Calculated properties

[r²SCAN+D3(BJ)] PdPtS8Sn2 in P-1, +3.6% isotropic strain within the (100) plane: longest S–neighbour distance in the first coordination sphere = 2.603 Å, out-of-plane strain normal to (100) = -3.036 %